First-principles data

| Crystal | Space group | Case | Theory | Remark | Result | experiment |
|---|---|---|---|---|---|---|
| cubic CuCoTi<sub>2</sub> | Fm-3m | - | DFT-r2SCAN | - | volume 14 Å3/atom | - |
| Ba2LaInS5 | Cmc21 | - | r2SCAN and r2SCAN+rVV10 | - | maximum Pockels coefficient r<sub>max</sub> 1.83 pm/V; max. electro-optic FOM (n³r) 23.1 pm/V; maximum electro-optic figure of merit n³r/ε (ε along the field) 1.90 pm/V | - |
| triclinic GaPOS<sub>3</sub> | P1 | uniaxial strain ∥ [001]: -2.4% | r2SCAN+rVV10 | - | strain energy 1.116 meV/atom; uniaxial tensile stress (negative in compression) -0.719 GPa | - |
| tetragonal Ni<sub>5</sub>SbS<sub>2</sub> | I4/mmm | - | DFT-r2SCAN | - | calculated band gap E<sub>g</sub> 0.0 eV | - |
| monoclinic CdHCl | P2<sub>1</sub>/c | - | r2SCAN shifted to the HSE06 gap | - | calculated optical absorption onset relative to E<sub>g</sub> 0.21 eV; direct optical absorption onset E<sub>onset</sub> at 10 μm⁻¹ 3.85 eV; absorption coefficient at 589 nm from direct transitions 0.00 per μm; theoretical maximum power conversion efficiency of a 0.5 μm thick solar cell from direct absorption 8.0 % | - |
| BaSr4Te5 | I4/mmm | - | r2SCAN+rVV10 | - | volume 38 Å3/atom | - |
| CaO2 | Immm | -0.75% biaxial strain in the (100) plane | SCAN | - | calculated band gap E<sub>g</sub> 2.5 eV | - |
| amorphous Y2O3 on GaP | - | - | dielectric-dependent PBE0 | a learned potential made the glass; this method failed its lab check | calculated band gap of the dielectric 5.464 eV | - |
| orthorhombic Zn<sub>7</sub>Rb<sub>4</sub>As<sub>7</sub> | Cmcm | - | r2SCAN+rVV10 | - | electronic DOS at the Fermi energy 0.098 per eV per atom | - |
| monoclinic Sc<sub>4</sub>Se<sub>5</sub>S | C2/m | - | HSE06 + SOC | - | undoped σ/τ along the least conducting axis at room temperature 0.00052 ×10¹⁸ per Ω m s; undoped σ/τ along the least conducting axis at 600 K 0.057 ×10¹⁸ per Ω m s; undoped σ/τ along the least conducting axis at 900 K 0.31 ×10¹⁸ per Ω m s | - |
| rhombohedral NaICl<sub>2</sub> | R-3m | - | r2SCAN+rVV10 | - | nearest-neighbour bond length d(I–Cl) 2.57 angstrom; nearest-neighbour bond length d(Na–Cl) 2.80 angstrom | - |
| trigonal BeCd<sub>2</sub>SSe<sub>2</sub> | P3m1 | - | PET-OMat-S (machine-learned potential) | - | volume 24 Å3/atom | - |
| amorphous Al<sub>0.2857</sub>Mg<sub>0.1429</sub>O<sub>0.5714</sub> | - | Ag at an interstitial site (Ag<sub>i</sub>) | DFT-HSE06 | this method missed its lab check; a learned potential made the glass | std. dev. over sites, vertical level vs. VBM, +2 → +1 0.30 eV; std. dev. over sites, vertical level vs. VBM, 0 → +1 0.59 eV; std. dev. over sites, vertical level vs. VBM, -1 → 0 0.43 eV | - |
| monoclinic Mg<sub>2</sub>La<sub>3</sub>Sb<sub>6</sub> | C2/m | - | r2SCAN+rVV10 | - | average volume of lanthanum atoms by Bader partitioning 23.9 Å³; average volume of magnesium atoms by Bader partitioning 7.9 Å³; average volume of antimony atoms by Bader partitioning 40.0 Å³ | - |
| tetragonal Zn<sub>4</sub>Ni<sub>15</sub>Co | P4/mmm | - | DFT-r2SCAN | - | plasma frequency 4.66 eV; RMS Fermi velocity 3.76 ×10⁵ m/s; product of electrical resistivity ρ and carrier mean free path λ 10.8 ×10⁻¹⁶ Ω m²; minimum plasma energy ħω_p 4.07 eV; largest principal value of ω<sub>p</sub> 4.93 eV; ρλ product along the best axis 9.39 ×10⁻¹⁶ Ω m² | - |
| triclinic C<sub>14</sub>H<sub>18</sub>N<sub>2</sub>S<sub>6</sub> | P-1 | - | r2SCAN+rVV10 | - | energy above hull (E<sub>hull</sub>) 147 meV/atom; cohesive energy of the solid 4.50 eV atom⁻¹; density 1.60 g/cm³ | - |
| amorphous Si<sub>0.4</sub>N<sub>0.4</sub>O<sub>0.2</sub> | - | Si-site W (WSi) | DFT-HSE06 | this method missed its lab check in oxides; a learned potential made the glass | std. dev. over sites, vertical level vs. VBM, +2 → +1 0.39 eV; std. dev. over sites, vertical level vs. VBM, +1 → 0 0.36 eV; std. dev. over sites, vertical level vs. VBM, 0 → +1 0.27 eV; std. dev. over sites, vertical level vs. VBM, 0 → -1 0.38 eV; std. dev. over sites, vertical level vs. VBM, -1 → 0 0.60 eV | - |
| tetragonal Co<sub>2</sub>FeMnY<sub>2</sub>Si<sub>4</sub> | P-4m2 | - | DFT-r2SCAN | - | energy gain ΔE of the spin-spiral (SS) state vs. the lowest collinear state 0.0 meV per magnetic atom; spin rotation per unit length along the spiral propagation direction 0 ° per nm; canting angle from collinear alignment of the spin spiral's closest spins that rotate relative to each other 0.00 degrees | - |
| SrYCuTeS2 | Cmcm | - | r2SCAN+rVV10 | - | EFG V<sub>zz</sub> (S) 3.99 ×10²¹ V/m²; quadrupole asymmetry parameter for sulfur 0.39; magnitude of C<sub>Q</sub>(S) 6.69 MHz; highest S NQR frequency 3.43 MHz | - |
| amorphous Si–N (42.9 at.% Si and 57.1 at.% N) | - | Si-site Ir (IrSi), site average | DFT-HSE06 | this method missed its lab check in oxides; a learned potential made the glass; often inside a band | unrelaxed charge transition level from E<sub>VBM</sub>, 0 → +1 in the 0 geometry 0.03 eV; 0 → +1 charge transition level below the conduction band bottom, atoms fixed in the relaxed structure of charge state 0 4.17 eV; unrelaxed charge transition level from E<sub>VBM</sub>, -2 → -3 in the -2 geometry 4.33 eV; -2 → -3 charge transition level below the conduction band bottom, atoms fixed in the relaxed structure of charge state -2 -0.03 eV | - |
| tetragonal ScPrSi | I4/mmm | - | DFT-r2SCAN | - | shear modulus of elasticity 47.7 GPa; modulus of elasticity in tension 117 GPa; Poisson's ratio 0.22; density 4.75 g/cm³; bulk modulus of elasticity 70.2 GPa; universal anisotropy index (5G_V/G<sub>R</sub> + K<sub>V</sub>/K<sub>R</sub> − 6) 0.24 | - |
| tetragonal Cu<sub>2</sub>Ni<sub>5</sub>Ta | I4/mmm | - | DFT-r2SCAN | - | calculated band gap E<sub>g</sub> 0.0 eV | - |
| cubic IrMgSb | F-43m | - | DFT-r2SCAN | - | formation enthalpy -0.5 eV atom⁻¹ | - |
| tetragonal SnNbZr | I4/mmm | +2% (110) biaxial strain | DFT-HSE06 | - | lowest optical phonon frequency at Γ (imaginary shown as negative) 87.69 1/cm | - |
| plattnerite (PbO<sub>2</sub>) | - | - | DFT-r2SCAN | - | shear modulus of elasticity 49 GPa | - |
| tetragonal AgLa<sub>4</sub> | I4/mmm | - | DFT-r2SCAN | - | EFG V<sub>zz</sub> (Ag) -4.50 ×10²¹ V/m²; quadrupole asymmetry parameter for silver 0.00 | - |
| monoclinic CdAg<sub>2</sub>P<sub>2</sub>S<sub>6</sub> | C2/c | - | r2SCAN+rVV10 | - | shear modulus of elasticity 15.8 GPa; modulus of elasticity in tension 42.0 GPa; Poisson's ratio 0.33; density 4.11 g/cm³; bulk modulus of elasticity 34.5 GPa; universal anisotropy index (5G_V/G<sub>R</sub> + K<sub>V</sub>/K<sub>R</sub> − 6) 3.6 | - |
| tetragonal Pt<sub>3</sub>Ti<sub>2</sub>Mg | P4/mmm | - | DFT-r2SCAN | - | ρλ figure of merit along the worst transport axis 12.7 ×10⁻¹⁶ Ω m² | - |
| monoclinic Sc<sub>6</sub>SiP<sub>2</sub>S<sub>3</sub> | C2/m | - | DFT-r2SCAN | - | 3d-projected electron count per Sc site in the occupied bands 1.9; Sc 3d-band center vs. E<sub>F</sub> (occupied states) -3.28 eV; 3p-projected electron count per Si site in the occupied bands 3.3; Si 3p-band center vs. E<sub>F</sub> (occupied states) -2.08 eV; 3p-projected electron count per P site in the occupied bands 4.1; P 3p-band center vs. E<sub>F</sub> (occupied states) -3.45 eV | - |
| cubic Mn | P4<sub>1</sub>32 | - | DFT-r2SCAN | - | high-frequency edge of the phonon DOS 304 1/cm; average phonon frequency ⟨ω⟩ 184 1/cm; Debye temperature from the first moment of the phonon density of states 354 K; widest gap in the phonon density of states 26 1/cm; zero-point energy (ZPE) 34.3 meV/atom; specific heat capacity at constant volume c<sub>V</sub> (T = 298 K) 0.423 J/(g K) | Debye temperature = 330 K (β, resistivity, from data between one third of the Debye temperature and the Debye temperature) |
| Pb3SnS4 | Cmmm | at 4.5 GPa | DFT-r2SCAN | - | lattice constant a 8.210 angstrom; cell parameter along the b axis 11.60 angstrom; unit-cell edge length c 4.100 angstrom; density 7.387 g/cm³; average nearest-neighbour interatomic distance 2.881 angstrom; distance from sulfur to the closest atom in its first coordination shell 2.861 angstrom | - |
| ZrCdGa2 | P4/mmm | - | DFT-PBEsol | - | lowest optical phonon frequency at Γ (imaginary shown as negative) 112.4 1/cm | - |